First-principles data

1. L12 PtFe3 [Pm-3m, cubic]: WC magnetic moment 7.89 μB/formula unit
2. LaIrZnGeSb [P4/nmm]: r2SCAN magnetic moment 0.00 μB/formula unit